Simulation summary

compound & space group & functional & result \\
\hline
cubic CaPb₃Te₄ & Pm3̄m & PET-OMAD, quasi-harmonic to first order (on a structure that the potential relaxed and DFT didn't) & mean linear thermal expansion at 300 K by a learned potential 18.2 10⁻⁶/K; mean Grüneisen parameter at 300 K by a learned potential 1.74; thermal expansion along a at 300 K by a learned potential 18.2 10⁻⁶/K; thermal expansion along b at 300 K by a learned potential 18.2 10⁻⁶/K; thermal expansion along c at 300 K by a learned potential 18.2 10⁻⁶/K \\
cubic Li₄MoRh₆Sb₆ & Im3̄m & a learned potential, quasi-harmonic to first order, on a structure that the potential relaxed and DFT didn't & mean linear thermal expansion at 300 K by a learned potential 8.8 10⁻⁶/K; mean linear thermal expansion from 300 to 1000 K by a learned potential 9.4 10⁻⁶/K; mean Grüneisen parameter at 300 K by a learned potential 1.43; thermal pressure coefficient at 300 K by a learned potential 3.14 MPa/K; thermal expansion along a at 300 K by a learned potential 8.8 10⁻⁶/K; thermal expansion along b at 300 K by a learned potential 8.8 10⁻⁶/K \\
monoclinic SnTa₂O₆ & C2/c & a learned potential, quasi-harmonic to first order, on a structure that the potential relaxed and DFT didn't & mean linear thermal expansion at 300 K by a learned potential 5.2 10⁻⁶/K; mean linear thermal expansion from 300 to 1000 K by a learned potential 6.2 10⁻⁶/K; mean Grüneisen parameter at 300 K by a learned potential 0.75; thermal pressure coefficient at 300 K by a learned potential 1.87 MPa/K \\
cubic BaLa₂O₄ & Fd3̄m & a learned potential, quasi-harmonic to first order, on a structure that the potential relaxed and DFT didn't & mean linear thermal expansion at 300 K by a learned potential 6.4 10⁻⁶/K; mean linear thermal expansion from 300 to 1000 K by a learned potential 7.2 10⁻⁶/K; mean Grüneisen parameter at 300 K by a learned potential 1.02; thermal pressure coefficient at 300 K by a learned potential 1.81 MPa/K; thermal expansion along a at 300 K by a learned potential 6.4 10⁻⁶/K; thermal expansion along b at 300 K by a learned potential 6.4 10⁻⁶/K \\
ZrNbSi & I4/mmm & PET-OMAD, quasi-harmonic to first order (on a structure that the potential relaxed and DFT didn't) & mean linear thermal expansion at 300 K by a learned potential 7.7 10⁻⁶/K; mean linear thermal expansion from 300 to 1000 K by a learned potential 8.3 10⁻⁶/K; mean Grüneisen parameter at 300 K by a learned potential 1.51; thermal expansion along a at 300 K by a learned potential 8.9 10⁻⁶/K; thermal expansion along b at 300 K by a learned potential 8.9 10⁻⁶/K; thermal expansion along c at 300 K by a learned potential 5.3 10⁻⁶/K \\
cubic BaOs₄Bi₁₂ & Im3̄ & a learned potential, quasi-harmonic to first order, on a structure that the potential relaxed and DFT didn't & mean linear thermal expansion at 300 K by a learned potential 9.4 10⁻⁶/K; mean linear thermal expansion from 300 to 1000 K by a learned potential 9.6 10⁻⁶/K; mean Grüneisen parameter at 300 K by a learned potential 1.60; thermal pressure coefficient at 300 K by a learned potential 2.40 MPa/K; thermal expansion along a at 300 K by a learned potential 9.4 10⁻⁶/K; thermal expansion along b at 300 K by a learned potential 9.4 10⁻⁶/K \\
monoclinic Li₄MnZr₂Br₁₂ & C2/m & a learned potential, quasi-harmonic to first order, on a structure that the potential relaxed and DFT didn't & mean linear thermal expansion at 300 K by a learned potential 32.5 10⁻⁶/K; mean Grüneisen parameter at 300 K by a learned potential 1.16; thermal pressure coefficient at 300 K by a learned potential 1.78 MPa/K \\
orthorhombic LaRuGeSi & Cmcm & PET-OMat, quasi-harmonic to first order (on a structure that the potential relaxed and DFT didn't) & mean linear thermal expansion at 300 K by a learned potential 10.6 10⁻⁶/K; mean linear thermal expansion from 300 to 1000 K by a learned potential 11.1 10⁻⁶/K; mean Grüneisen parameter at 300 K by a learned potential 1.56; thermal expansion along a at 300 K by a learned potential 7.0 10⁻⁶/K; thermal expansion along b at 300 K by a learned potential 12.5 10⁻⁶/K; thermal expansion along c at 300 K by a learned potential 12.3 10⁻⁶/K \\
tetragonal TbNi₂P₂ & I4/mmm & a learned potential, quasi-harmonic to first order, on a structure that the potential relaxed and DFT didn't & mean linear thermal expansion at 300 K by a learned potential 12.0 10⁻⁶/K; mean linear thermal expansion from 300 to 1000 K by a learned potential 12.9 10⁻⁶/K; mean Grüneisen parameter at 300 K by a learned potential 2.09; thermal pressure coefficient at 300 K by a learned potential 5.59 MPa/K; thermal expansion along a at 300 K by a learned potential 13.3 10⁻⁶/K; thermal expansion along b at 300 K by a learned potential 13.3 10⁻⁶/K \\
orthorhombic HfAuAl & Pnma & a learned potential, quasi-harmonic to first order, on a structure that the potential relaxed and DFT didn't & mean linear thermal expansion at 300 K by a learned potential 9.9 10⁻⁶/K; mean linear thermal expansion from 300 to 1000 K by a learned potential 10.3 10⁻⁶/K; mean Grüneisen parameter at 300 K by a learned potential 2.02; thermal pressure coefficient at 300 K by a learned potential 4.39 MPa/K; thermal expansion along a at 300 K by a learned potential 8.8 10⁻⁶/K; thermal expansion along b at 300 K by a learned potential 11.3 10⁻⁶/K \\
monoclinic Cs₄Sb₂S₅ & C2 & a learned potential, quasi-harmonic to first order, on a structure that the potential relaxed and DFT didn't & mean linear thermal expansion at 300 K by a learned potential 26.5 10⁻⁶/K; mean Grüneisen parameter at 300 K by a learned potential 1.17; thermal pressure coefficient at 300 K by a learned potential 1.22 MPa/K \\
tetragonal Cu₄PS & P4/mmm & a learned potential, quasi-harmonic to first order, on a structure that the potential relaxed and DFT didn't & mean linear thermal expansion at 300 K by a learned potential 17.9 10⁻⁶/K; mean Grüneisen parameter at 300 K by a learned potential 2.06; thermal pressure coefficient at 300 K by a learned potential 5.70 MPa/K; thermal expansion along a at 300 K by a learned potential 21.8 10⁻⁶/K; thermal expansion along b at 300 K by a learned potential 21.8 10⁻⁶/K; thermal expansion along c at 300 K by a learned potential 10.0 10⁻⁶/K \\